DFT results

Task: estimate the r2SCAN result for trigonal Ti3ScSb2P2 (No. 156).
Answer: cell volume V (8 atoms) 151.1 Å³ and volume per atom 18.89 Å³

Task: estimate the HSE06 result for orthorhombic YLaTe3 (No. 63).
Answer: cell volume V (20 atoms) 675.4 Å³ and volume per atom 33.77 Å³

Q: What does r2SCAN+D3(BJ)-ATM give for rhombohedral ZnCu2Sr (No. 166)?
A: The cell volume V (hexagonal axes, Z = 3) is 242.7 Å³.

Task: estimate the r2SCAN+rVV10 result for rhombohedral silver indium telluride (No. 160).
Answer: cell volume V (hexagonal axes) 402.8 Å³, number of atoms in the cell 12 and volume per atom 33.57 Å³